At the r2SCAN+rVV10 level, Na2SrOsCl8 (space group No. 10) shows a ΔE_hull of 84 meV per atom, a cohesion energy of 3.60 eV atom⁻¹, a density of 3.21 g/cc and a formation enthalpy with spin-orbit coupling of -1.659 eV atom⁻¹.
According to r2SCAN+rVV10, C10H6N4O4S2 (space group P21/c) has a me* (5° from [100]) of 3.0 m_e, an effective electron mass in the b direction of 3.0 m_e and an electron effective mass along a direction 5° from the reciprocal axis c* of 3.7 m_e.